Computed values

Formula  Space group  System  Theory  Result
YVO4  I41/amd  electrons  HSE06 + SOC  highest power factor over relaxation time (300 K) 4.4 ×10¹⁰ W/(m K² s); highest power factor over relaxation time (600 K) 12 ×10¹⁰ W/(m K² s); highest power factor over relaxation time (900 K) 20 ×10¹⁰ W/(m K² s)
Ag5V12O32  Cm  -  HSE  sizes of the largest moments within atomic spheres (V) 0.25 μB
Cu3Sb2  Ibam, no. 72  -  r²SCAN  wavelength (dip in reflectance) 500 nm; reflectance (dip in reflectance) 53 %
CaMgFe2Ti2P6O24(10-14)  R3, no. 146  -  r²SCAN+U  surface energy 0.68 J/m²
Ga2CoF9(100)  C2/m, no. 12  outermost layer half a plane of F, subsurface Ga  r²SCAN+U  surface energy 0.50 J/m²
AgFr2SbBr6  Fm-3m, no. 225  -  r²SCAN+rVV10  energy above hull 0.0 meV/atom; density 5.51 g/cm³; formation energy with spin-orbit coupling -1.220 eV/atom
Al2Rh2NiFeTi2  P-4m2, no. 115  -  r²SCAN  shear modulus 60.9 GPa; Young's modulus 165 GPa; Poisson ratio 0.35; density 7.35 g/cm³; hydrostatic bulk modulus 184 GPa; universal anisotropy index 6.2
ScBiSe3(10-2)  P21/m, no. 11  outermost layer Se, subsurface BiSe, Sc and Se, from the bulk band edges  HSE  surface electron affinity 4.31 eV